First-principles data

Cu2CdSnS2Se2 (C2) by PET-MAD-S 1.6 (machine-learned potential) → conventional cell volume (32 atoms) 730.8 Å³